DFT results

orthorhombic Gd3BiO4Cl4 (space group Amm2, orthorhombic)
functional: DFT (r2SCAN)
distance to the convex hull: 0.0 meV/atom
cohesion energy: 5.47 eV atom⁻¹
D_calc: 6.85 g cm⁻³
energy of formation including the spin-orbit interaction: -2.855 eV atom⁻¹